Ag5Ge (#65) by DFT-r2SCAN => unit cell volume (Z = 2) 207.8 Å³, volume per atom 17.32 Å³
Al8Se5S3 (#6) by PET-OMat-S+D3(BJ) (machine-learned potential) => unit cell volume 375.4 Å³, number of formula units Z 1, volume per atom 23.46 Å³
MgCd3C4O12 (#148) by DFT-r2SCAN => volume of the unit cell (hexagonal axes) 653.4 Å³, number of formula units Z 3
Pd3Ti2 (#12) by EAM (force field) => cell volume V 162.7 Å³, number of formula units Z 2
CaCo2S4 (Fd-3m) by PET-OMat-S (machine-learned potential) => cell volume V 1036 Å³, number of formula units Z 8, volume per atom 18.49 Å³
CaTe2 (P4/nmm) by r2SCAN+rVV10 => unit cell volume 182.1 Å³, number of atoms in the cell 6
GaIn3B2P6 (#156) by PET-OMat-S+D3(BJ) (machine-learned potential) => volume of the conventional unit cell (12 atoms) 234.6 Å³
MnFe2Ru (I4/mmm) by DFT-r2SCAN => unit cell volume (Z = 2) 88.17 Å³